First-principles data

## Sr2MgUO6 (space group P2_1/c, #14)
r²SCAN results
crystallographic density D_x: 6.42 g/cm³
formation energy with respect to competing phases: 9 meV atom⁻¹
atomisation energy per atom: 6.09 eV/atom

## C6H3O2NCl2 (space group P2_1/m, #11)
r2SCAN+D4 results
crystallographic density D_x: 1.81 g/cm³
formation energy with respect to competing phases: 452 meV atom⁻¹